Simulation summary

With r2SCAN, harmonic, we obtain for Zr6C5 (C2/m, #12) (element: C) a min. optical phonon freq. at Γ (DFT-r2SCAN, neg. if imag.) of 179 cm-1, a max. phonon frequency at q = 0 (r2SCAN, without NAC) of 640 cm-1, a r2SCAN frequency of the softest cell-doubling mode (imaginary shown as negative) of 113 cm-1, a r²SCAN minimum phonon frequency (negative if imaginary, otherwise set to 0) of 0 cm-1, a maximum phonon energy ħω_max (r²SCAN) of 640 cm-1 and an avg. phonon freq. (DFT, r2SCAN) of 351 cm-1.
With r2SCAN, harmonic, we obtain for Ca4PtO6 (R-3c) a min. optical phonon freq. at Γ (DFT-r2SCAN, neg. if imag.) of 113 cm-1, a max. phonon frequency at q = 0 (r2SCAN, without NAC) of 628 cm-1, a r2SCAN frequency of the softest cell-doubling mode (imaginary shown as negative) of 68 cm-1, a r²SCAN minimum phonon frequency (negative if imaginary, otherwise set to 0) of 0 cm-1, a maximum phonon energy ħω_max (r²SCAN) of 647 cm-1 and an avg. phonon freq. (DFT, r2SCAN) of 316 cm-1.
Calculations on Mg3HfNi8Ga4 (Pm-3m) with r2SCAN, harmonic yield a min. optical phonon freq. at Γ (DFT-r2SCAN, neg. if imag.) of 83 cm-1, a max. phonon frequency at q = 0 (r2SCAN, without NAC) of 330 cm-1, a r2SCAN frequency of the softest cell-doubling mode (imaginary shown as negative) of 27 cm-1, a r²SCAN minimum phonon frequency (negative if imaginary, otherwise set to 0) of 0 cm-1, a maximum phonon energy ħω_max (r²SCAN) of 330 cm-1 and an avg. phonon freq. (DFT, r2SCAN) of 178 cm-1.
With r2SCAN, harmonic, we obtain for Ca2Ta2O7 (Fd-3m) (element: Ca) a min. optical phonon freq. at Γ (DFT-r2SCAN, neg. if imag.) of 53 cm-1, a max. phonon frequency at q = 0 (r2SCAN, without NAC) of 911 cm-1, a r2SCAN frequency of the softest cell-doubling mode (imaginary shown as negative) of 51 cm-1, a r²SCAN minimum phonon frequency (negative if imaginary, otherwise set to 0) of 0 cm-1, a maximum phonon energy ħω_max (r²SCAN) of 918 cm-1 and an avg. phonon freq. (DFT, r2SCAN) of 340 cm-1.
With r2SCAN, harmonic, we obtain for V2CO (R-3m, #166) a min. optical phonon freq. at Γ (DFT-r2SCAN, neg. if imag.) of 237 cm-1, a max. phonon frequency at q = 0 (r2SCAN, without NAC) of 753 cm-1, a r2SCAN frequency of the softest cell-doubling mode (imaginary shown as negative) of 105 cm-1, a r²SCAN minimum phonon frequency (negative if imaginary, otherwise set to 0) of -109 cm-1 and a maximum phonon energy ħω_max (r²SCAN) of 760 cm-1.